Simulation summary

compound; symmetry; case; functional; result
orthorhombic Y2FeSbO7; Imma; -; r²SCAN+U; energy of formation -2.80 eV/atom
triclinic WCoPtNi; P-1; -; r2SCAN meta-GGA; volume 12.8 Å³/atom
Ti8Co7Ir; I4/mmm; at 12 GPa; r2SCAN meta-GGA; theoretical band gap 0.00 eV
Na4Ga3Si3O12Br; P-43n; at 600 K; r2SCAN meta-GGA; "lattice thermal conductivity 1.5 W/(m K); isotopically pure lattice thermal conductivity 1.5 W/(m K); lattice thermal conductivity in 100 nm grains 1.2 W/(m K); lattice thermal diffusivity 0.66 mm²/s; isochoric heat capacity 2.34 MJ/(m³ K); heat capacity weighted anharmonic linewidth percent of frequency 5.9"